First-principles data

Compound  Space group  System  Method  Remark  Result  lab value
ZnSbF6  R-3  -  r2SCAN  -  formation energy -2.40 eV per atom  -
NbBi$_{6}$O$_{12}$  #148  -  r2SCAN  has imaginary modes  most imaginary phonon frequency -27 cm-1  -
Ba3CaMo2O9  C2  at 600 K  r2SCAN+U  -  lattice thermal conductivity 1.5 W/(m K); isotopically pure lattice thermal conductivity 1.6 W/(m K); lattice thermal conductivity in 100 nm grains 1.4 W/(m K); lattice thermal diffusivity 0.57 mm²/s; isochoric heat capacity 2.70 MJ/(m³ K); heat capacity weighted anharmonic linewidth percent of frequency 7.0  -
hexagonal close-packed technetium  -  -  AM05  -  isotropic shear modulus 151 GPa; isotropic Young's modulus 394 GPa; isotropic Poisson's ratio 0.300; elastic constant C11 536 GPa; elastic constant C12 252 GPa; elastic constant C13 196 GPa  shear modulus 123 GPa (hcp, polycrystal, 298 K), Young's modulus 322 GPa (hcp, polycrystal, 298 K), Poisson's ratio 0.31 (hcp)
SiSe2  Ibam  at 6 GPa  r2SCAN+D3(BJ)  -  lowest optical phonon at the zone centre (negative if imaginary) 93.24 cm⁻¹  -
Mo2Rh3Pt3  P-6m2  -  r2SCAN  -  mean Bader basin volume (Mo) 12.4 Å³; mean Bader basin volume (Rh) 14.5 Å³; mean Bader basin volume (Pt) 16.2 Å³  -
CaRu4B4  P42/n  -  r2SCAN  -  absorption of a small sphere in water (400 to 700 nm) 11 μm²/μm³; absorption of a small sphere in water (700 to 1350 nm) 5.0 μm²/μm³  -
V2MoAl  P42/mmc  -  r2SCAN  -  bulk modulus 193 GPa  -